Computed values

Sn2SbAs in P4/mmm by AM05 (remark: doubtful: it includes the strain energy of another functional's geometry) => ΔE_mix vs. Fm-3m SnAs and Fm-3m SnSb 37.36 meV per atom